Ba₇Ca₂Mn₅O₂₀ [R3̄m] by r2SCAN+U -> E_form -2.58 eV atom⁻¹
Tl6La4TiTa4O21 [P4/m] by r2SCAN -> E_form -2.70 eV atom⁻¹
ordered MgSn₀.₅Ge₀.₅S₃ [R3] by LDA (remark: doubtful: it includes the strain energy of another functional's geometry) -> E_form -0.84 eV atom⁻¹
Nd₃Tb(PO₄)₄ [Cm] by r2SCAN -> E_form -3.25 eV atom⁻¹
TiOsCoGa [F4̄3m] by RPA@r2SCAN -> E_form -0.46 eV atom⁻¹
UAsS [P4/nmm] by r2SCAN -> E_form -1.50 eV atom⁻¹
Cs₂LiVCl₆ [P3̄m1] by r2SCAN+U+rVV10 -> E_form -2.02 eV atom⁻¹
YGe₃N₃ [P1] by r2SCAN -> E_form -0.53 eV atom⁻¹